sapphire (Al2O3), pair made of a Hf dopant on an Al site and a Zn dopant on an Al site / HSE06 (remark: Hf_Al–Zn_Al(-2) is lower with its parts further apart) / binding energy (positive if they attract) (Hf_Al(-1) + Zn_Al(-1) → Hf_Al–Zn_Al(-2)) -0.04 eV
langasite-type Ca3Ga3NbSi2O14 / r2SCAN / rms displacement at 298 K (Si, c) 0.075 Å / rms displacement at 298 K (Si, perpendicular to c) 0.082 Å / rms displacement at 298 K (O, c) 0.096 Å / rms displacement at 298 K (O, perpendicular to c) 0.109 Å
La2Rh5SnB2 in P4/mbm / r2SCAN / resistivity times mean free path along worst axis 34.9 ×10⁻¹⁶ Ω m²
Ta4BAs in P4/mcc, #124 / r2SCAN / states at the Fermi level 0.34 per eV per atom